Computed values

| compound | symmetry | case | functional | remark | result | expt. |
|---|---|---|---|---|---|---|
| intermetallic Au4In2Sn | R-3m | - | r2SCAN | - | unscreened plasma frequency 6.31 eV; Fermi velocity vF (rms) 10.4 ×10⁵ m/s; product of resistivity and mean free path 13.5 ×10⁻¹⁶ Ω m²; ωp,min 6.15 eV; largest principal plasma frequency 6.38 eV; figure of merit ρλ along the optimal transport axis 13.3 ×10⁻¹⁶ Ω m² | - |
| intermetallic RuRh2Ga3 | P4/mmm | - | r2SCAN | - | plasma frequency 4.8 eV; square root of the mean-square Fermi velocity 0.68 ×10⁶ m/s; ω_log 15 meV; λ-weighted rms phonon frequency √⟨ω²⟩ 17 meV; EPC constant λ × second moment of the phonon energy ⟨ω²⟩ 79 meV²; phonon energy at which the cumulative electron-phonon coupling λ(ω) reaches half its total 14 meV | - |
| manganese chromium telluride MnCr3Te8 | R-3m | - | r2SCAN+rVV10 | - | absolute local spin moment on Mn including SOC 3.52 Bohr magnetons; absolute local spin moment on Cr including SOC 2.98 Bohr magnetons; absolute local spin moment on Te including SOC 0.19 Bohr magnetons; total spin mag. moment incl. SO coupling 10.79 μB per formula unit | - |
| barium tantalum oxide BaTa2O6 | Pbam | neutral Ba vacancy, barium-rich environment | r2SCAN | - | energy of formation 10.52 eV | - |
| Cd4TeSeS2 | I-42m | Te vacancy, in the growth that favours it most | r2SCAN+rVV10 with HSE06 band edges | further charges may be stable | formation energy at the VBM for charge state +2 -0.26 eV; formation energy at the VBM for charge state +1 1.00 eV; formation energy at the VBM for charge state 0 1.53 eV | - |
| calcium gold germanide Ca3Au2Ge | Cmmm | - | r2SCAN | - | calculated fundamental gap including spin–orbit effects 0.00 eV | - |
| CsMnI2Cl | P4/mmm | - | HSE06 | - | max. abs. magnetic moment per Mn atom (within atomic spheres) 4.44 Bohr magnetons | - |
| bismuth copper tantalum oxide Bi2CuTaO6 | P2_1/c | - | r2SCAN | - | energy above hull (E_hull) 101 meV/atom; cohesive energy 5.11 eV per atom; density 9.02 g/cc; formation energy per atom including spin-orbit coupling -1.666 eV per atom | - |
| MgAl2Si2 | P-3m1 | electrons | r2SCAN with spin–orbit coupling | The undoped crystal's own electrons and holes change the coefficient by 10 μV/K or more up to 10²⁰ per cm³ at 300 K, up to 10²¹ at 600 K and up to 10²¹ at 900 K, and the second set's often at heavier doping and lower temperature too. Those values hang on the overlap, and on giving electrons and holes the same relaxation time. r2SCAN can close a real gap. HSE06 gives these bands no gap | Seebeck coefficient α for a doping density of 1e+18/cm³ at room temperature -16 μV/K; Seebeck coefficient α for a doping density of 1e+19/cm³ at room temperature -16 μV/K; Seebeck coefficient α for a doping density of 1e+20/cm³ at room temperature -18 μV/K; Seebeck coefficient α for a doping density of 1e+21/cm³ at room temperature -27 μV/K | - |
| PbTi3O7 | P21/m | Ti vacancy, site 2e at 0.25 0.25 0.66, in the growth that favours it most | r2SCAN with HSE06 band edges | further charges may be stable | formation energy (EF = Eg/2) 1.20 eV | - |
| HfS3 | P21/m | +3.6% shear strain between [100] and [010] | r2SCAN+D3(BJ) | without LO-TO splitting | top zone-centre optical mode 534 cm⁻¹ | unstrained HfS3 (ZrSe3 type, P21/m): highest zone-centre phonon = 525 cm⁻¹ (Bu mode, S-S pair stretch, infrared transmission) |
| antifluorite Na2Se | Fm-3m | O-for-Se substitution | r2SCAN+rVV10 with HSE06 band edges | - | zero-phonon line (ZPL) for electron capture at q = +1 2.44 eV; lattice relaxation energy for electron capture by the +1 charge state 0.83 eV; mean phonon energy ħω for electron capture at q = +1 21 meV; lower-bound Huang-Rhys factor for capture of an electron by the defect with charge +1 38.7; configuration-coordinate crossing-point barrier for electron capture by the +1 charge state 0.78 eV; photoluminescence peak energy for radiative recombination of a conduction-band electron with the defect in charge state +1 1.61 eV | - |
| non-crystalline GaSbTe (atomic ratio Ga:Sb:Te = 23:30:47) | - | - | r2SCAN+rVV10 | a learned potential made the glass | ion-clamped dielectric constant 17.6; static permittivity εs 33.7 | - |
| orthorhombic FeB (210) covered by body-centered cubic Na (100) | - | - | r2SCAN+rVV10 | - | work per unit area to separate the interface into two free surfaces 1.35 J/m²; minimum atom–atom distance between film and substrate 2.64 Å; Φ(film) − Φ(substrate) -2.45 eV | - |
| barium lanthanum silver fluoride Ba2LaAgF8 | I4/mmm | - | PET-MAD-S 1.6 (machine-learned potential) | - | atomic volume 17.9 Å3/atom | - |
| intermetallic Cu3Al | P6_3/mmc | - | r2SCAN | - | ΔEf -0.20 eV per atom | Cu3Al (phase not stated): formation enthalpy = -16.8 kcal/mol (298 K) |
| intermetallic ScRh2Ga3 | Cmcm | - | r2SCAN | - | real dielectric function ε1(633 nm) -5.3; ε2 at 633 nm 15 | - |
| intermetallic Rh5PtGa6 | Immm | - | r2SCAN | - | 4d orbital population per Rh atom (occupied states) 8.4; occupied Rh 4d band centre relative to EF -3.03 eV; 5d orbital population per Pt atom (occupied states) 9.0; occupied Pt 5d band centre relative to EF -4.26 eV; 4s orbital population per Ga atom (occupied states) 1.0; occupied Ga 4s band centre relative to EF -8.18 eV | - |
| strontium bismuth telluride SrBi2Te4 | R-3m | - | r2SCAN and r2SCAN+rVV10 | - | highest polar longitudinal optical phonon frequency 169 cm⁻¹ | - |
| intermetallic Sr2PdPt3Sn4 | P-4m2 | - | r2SCAN | - | unscreened plasma frequency 4.54 eV; Fermi velocity vF (rms) 6.53 ×10⁵ m/s; product of resistivity and mean free path 16.0 ×10⁻¹⁶ Ω m²; ωp,min 3.08 eV; largest principal plasma frequency 5.12 eV; figure of merit ρλ along the optimal transport axis 12.1 ×10⁻¹⁶ Ω m² | - |
| barium gallium aluminum germanide Ba5Ga2Al3Ge | P-6m2 | - | r2SCAN | - | average QTAIM charge of Ba 1.08 e; average QTAIM charge of Ga -1.60 e; average QTAIM charge of Al -0.03 e; average QTAIM charge of Ge -2.11 e | - |
| CrErTeO6 | P-31c | - | Boltzmann equation in r2SCAN+U | without scattering by spins | lattice thermal conductivity anisotropy κ_max/κ_min at room temperature (r2SCAN+U, BTE) 1.19; lowest directional κL at room temperature (r²SCAN+U) 11.1 W m-1 K-1; average lattice thermal conductivity at room temperature from the Boltzmann transport equation with r2SCAN+U 12.54 W m-1 K-1 | - |
| ordered Hf0.5Zr2.5Si2 | P4/m | (201) surface | r2SCAN | - | work function Φ 4.01 eV | - |
| copper zinc chromium oxide Cu3ZnCr4O12 | Im-3 | - | HSE06 | - | calculated electronic band gap 0.00 eV | - |
| intermetallic ZrCoGa2 | Cmcm | (001) surface, slab thickness = 9.5 Å | LDA | - | electronic density of states near the Fermi level (within about 0.2 eV) 0.562 states/eV per atom | - |
| aluminum vanadium oxide AlVO4 | I-4 | (100) surface, top layer half a plane of O, then O | r2SCAN | - | occupied surface-state energy relative to the VBM 0.48 eV; tensile surface stress τ averaged over in-plane directions -0.1 N/m | - |
| intermetallic Y4PdAl | C2/c | - | r2SCAN | - | unsigned quadrupole coupling constant (QCC) of Al 8.98 MHz; Al NQR frequency ν_NQR (highest line) 2.65 MHz | - |
| lithium zinc gallium chloride LiZn2GaCl6 | C2/c | - | r2SCAN+rVV10 | - | ΔEf -1.39 eV per atom | - |
| strontium bismuth indium oxide Sr2BiIn3O8 | R3m | 600 K | r2SCAN | - | cubic-to-harmonic force ratio in percent at classical thermal displacements 26; four-phonon percentage of the total scattering rate of heat-carrying phonons 10; percentage of κ_lat carried by phonon coherences 21 | - |
| Y4CuSn8 | Pmm2 | - | r2SCAN | - | L* value 79; CIELAB a* 0.00; CIELAB b* (+ yellow, − blue) 1; CIE 1976 a,b chroma 1 | - |
| Sr11C2N10 | P4_2/mnm | - | r2SCAN | - | energy above hull (E_hull) 0.0 meV/atom; cohesive energy 4.41 eV per atom; density 4.10 g/cc | - |
| intermetallic SrPd3In2 | P6_3/mmc | - | r2SCAN | - | electric field gradient (EFG) Vzz at strontium nuclei -3.50 ×10²¹ V/m²; EFG asymmetry parameter η at the Sr site 0.00; unsigned quadrupole coupling constant (QCC) of Sr 25.8 MHz; Sr NQR frequency ν_NQR (highest line) 4.30 MHz; electric field gradient (EFG) Vzz at indium nuclei 10.1 ×10²¹ V/m²; EFG asymmetry parameter η at the In site 0.00 | - |